DFT results

r²SCAN gives orthorhombic Al5CaPdPt (#44) a wavelength (dip in reflectance) of 570 nm and a reflectance (dip in reflectance) of 55 %.
HSE gives trigonal Cs2Ge2O9Si2 (#147) a calculated least direct gap of 5.80 eV.